r2SCAN gives GaAl (space group C2/m) a worst-axis resistivity scaling figure of merit ρ0 × λ of 5.47 ×10⁻¹⁶ Ω m². r2SCAN+rVV10 and r2SCAN predicts that C18H16N14O2Zn (space group P-1, triclinic) has a Froehlich coupling parameter of the electron polaron of 3.59, an electron polaron binding energy of 125 meV and an effective longitudinal optical phonon frequency of 34 meV.